Computed values

NaSrTiBiO6 [F-43m] was studied in PBEsol, where its unit-cell volume equals 514.9 Å³, its number of formula units Z equals 4 and its volume per atom equals 12.87 Å³.

Within PET-OMAD-S (machine-learned potential), ordered AlP0.2Sb0.8 [R3m] is found to have a unit-cell volume (hexagonal axes, 30 atoms) of 817.0 Å³.

Within r2SCAN, CrAuAl2 [Pmmn] is found to have a unit-cell volume of 1200 Å³, a number of formula units Z of 18 and a volume per atom of 16.66 Å³.

Within r2SCAN, Zr2As2S [P-3m1] is found to have a unit-cell volume (Z = 1) of 120.8 Å³ and a volume per atom of 24.16 Å³.

Within PBE, ordered Hf0.75Ti0.25O2 [Pmm2] is found to have a unit-cell volume of 132.4 Å³, a number of atoms in the cell of 12 and a volume per atom of 11.03 Å³.

WGa [C2/m] was studied in r2SCAN, where its unit-cell volume equals 2790 Å³ and its number of atoms in the cell equals 160.

NbMo4 [R-3m] was studied in PBEsol, where its unit-cell volume (hexagonal axes) equals 235.6 Å³ and its number of atoms in the cell equals 15.

Within PBEsol, BaCoF6 [R-3m] (remark: doubtful) is found to have a unit-cell volume (hexagonal axes) of 319.8 Å³ and a number of atoms in the cell of 24.

Within LDA, CS2 (carbon disulphide) [P63/mmc] is found to have a unit-cell volume of 76.47 Å³ and a number of formula units Z of 2.

MgCd2Se3 [P63mc] was studied in PBE, where its unit-cell volume equals 346.2 Å³ and its number of atoms in the cell equals 12.

Cs3BAs2 [C2/c] was studied in PET-MAD-S 1.6 (machine-learned potential), where its unit-cell volume equals 948.2 Å³ and its number of formula units Z equals 4.

Ba4SrCaN2Bi2 [Cmmm] was studied in SOGGA, where its unit-cell volume equals 602.8 Å³ and its number of formula units Z equals 2.

Cu2HgS3 [Imm2] was studied in r2SCAN, where its unit-cell volume equals 236.9 Å³ and its number of atoms in the cell equals 12.

Within r2SCAN, Sr4AlSn3 [Pmm2] is found to have a unit-cell volume of 276.4 Å³ and a number of atoms in the cell of 8.

Within r2SCAN, Ta3GaN [Pm-3m] is found to have a unit-cell volume of 74.90 Å³ and a number of atoms in the cell of 5.

Within HSE03, Pd2Zn3 [P-3m1] is found to have a unit-cell volume (Z = 1) of 81.65 Å³.